First-principles data

CsLi2LaI6 (R-3, rhombohedral)
functional: r2SCAN shifted to the HSE06 gap+SOC
ordinary-ray index of refraction at a wavelength of 589 nm: 1.86
refractive index along the c axis at 589 nm: 1.83